Calculated properties

BaF2 (space group P63/mmc)
functional: GGA-PBE
unit-cell volume (Z = 2): 106.0 Å³

CoHfMnSi₂ (space group I4̄m2, no. 119)
functional: MACE-MPA-0 (machine-learned potential)
remark: doubtful: it relaxed to a cell whose proportions differ from the given one's by over 8%
unit cell volume: 139.4 Å³
number of atoms in the cell: 10
volume per atom: 13.94 Å³